1. orthorhombic HfTiNb₂Si₄ in Pmmm, No. 47: PBE unit-cell volume 128.4 Å³, number of atoms in the cell 8
2. monoclinic Na₆Ru₃O₁₀ in C2, No. 5: r2SCAN unit-cell volume 457.9 Å³, number of formula units Z 2
3. orthorhombic Tc₂CoRu in Pmmn, No. 59: r2SCAN cell volume V (8 atoms) 103.5 Å³
4. orthorhombic Fr₃RbBrCl₃ in Amm2, No. 38: PET-MAD-S 1.6 (machine-learned potential) conventional cell volume (Z = 2) 713.7 Å³
5. beta-NiAs₂: RPBE volume of the unit cell (6 atoms) 102.7 Å³
6. spinel Ge₃N₄: SCAN unit cell volume 556.2 Å³, number of formula units Z 8
7. triclinic C₃₆H₃₄O₂ in P1̄, No. 2: r²SCAN+rVV10 unit cell volume 629.3 Å³, number of atoms in the cell 72
8. rhombohedral ordered In₀.₅Ga₀.₅Sb in R3̄m, No. 166: PET-MAD-S 1.6 (machine-learned potential) conventional cell volume (hexagonal axes, 12 atoms) 309.4 Å³, volume per atom 25.78 Å³
9. rhombohedral ZnIn2S4 in R3m: MACE-MPA-0+D3(BJ) (machine-learned potential) volume of the conventional unit cell (hexagonal axes, 21 atoms) 476.3 Å³
10. orthorhombic HfSiO₄ in F222, No. 22: PBE conventional cell volume 908.8 Å³, number of atoms in the cell 48, volume per atom 18.93 Å³
11. trigonal Ca₃N₂ in P3̄m1, No. 164: HSE06 cell volume 86.18 Å³, number of formula units Z 1
12. tetragonal Ba₆Zn₆ZrS₁₄ in I4/mcm, No. 140: r²SCAN+rVV10 conventional cell volume 2613 Å³, number of formula units Z 4
13. tetragonal MgY₂ScC in P4/mmm, No. 123: PBEsol volume of the conventional unit cell 111.3 Å³, number of atoms in the cell 5
14. hexagonal Ta₃Nb₂CN₄ in P6̄m2, No. 187: SCAN unit cell volume 108.5 Å³, number of formula units Z 1
15. rhombohedral SiSn in R3m, No. 160: GFN1-xTB (tight binding) unit cell volume (hexagonal axes) 1484 Å³, number of formula units Z 27, volume per atom 27.48 Å³
16. orthorhombic WMoRu₃Rh₃ in Amm2, No. 38: PBEsol unit cell volume (16 atoms) 220.8 Å³
17. orthorhombic Li₄CuCl₅ in Cmmm, No. 65: r²SCAN+rVV10 cell volume (Z = 4) 652.8 Å³, volume per atom 16.32 Å³
18. cubic CuW₂O₆ in Fm3̄m, No. 225: PET-OMAD-S (machine-learned potential) cell volume V (Z = 4) 450.2 Å³
19. orthorhombic Zr₃N₄ in Pnma, No. 62: r2SCAN cell volume V 347.8 Å³, number of formula units Z 4
20. monoclinic Sn₃Se₂S₄ in Cm, No. 8: rev-vdW-DF2 volume of the conventional unit cell (Z = 4) 868.4 Å³, volume per atom 24.12 Å³
21. rhombohedral Pt₄Ag in R3̄m, No. 166: HSE06 unit cell volume (hexagonal axes) 232.3 Å³, number of formula units Z 3
22. tetragonal Mn₄NiRh₂Pd in P4/mmm, No. 123: r2SCAN volume of the unit cell (8 atoms) 111.2 Å³, volume per atom 13.90 Å³
23. hexagonal Zr₂InB in P6₃/mmc, No. 194: PBEsol unit cell volume (8 atoms) 153.7 Å³
24. monoclinic GeTeSe₄ in P2₁/m, No. 11: r²SCAN+rVV10 unit cell volume (Z = 12) 1960 Å³, volume per atom 27.22 Å³
25. tetragonal Ni₄PdInP in P4/mmm, No. 123: r2SCAN volume of the conventional unit cell (7 atoms) 89.88 Å³
26. cubic Ta₃V₃C in Fd3̄m, No. 227: r2SCAN unit cell volume 1594 Å³, number of formula units Z 16
27. monoclinic La₅Ta₂O₁₂ in C2/m, No. 12: PBE0 cell volume (38 atoms) 590.9 Å³
28. monoclinic C₈H₁₆BrCoN₄O₅ in P2₁/m, No. 11: r²SCAN+rVV10 cell volume V 678.3 Å³, number of atoms in the cell 70, volume per atom 9.690 Å³
29. rhombohedral Bi₆TeO₁₂ in R3̄, No. 148: r2SCAN unit cell volume (hexagonal axes) 892.1 Å³, number of formula units Z 3
30. trigonal BaCd₂N₂ in P3̄m1, No. 164: PBEsol (remark: doubtful: it relaxed to a cell whose proportions differ from the given one's by over 8%) cell volume V 86.92 Å³, number of formula units Z 1, volume per atom 17.38 Å³
31. rhombohedral Fe₆GeAs in R3̄m, No. 166: PET-OMat-S (machine-learned potential) unit cell volume (hexagonal axes) 278.4 Å³, number of formula units Z 3
32. HgPt17S36 in P-3m1: HSE06+D3 conventional cell volume (Z = 1) 909.4 Å³